First-principles data

- ScSe5 (No. 63): r2SCAN+rVV10 electrons per atom (filled shells, Sc 3d) 1.8, electrons per atom (filled shells, Se 4p) 4.2, band centre from the Fermi level (filled shells, Se 4p) -2.83 eV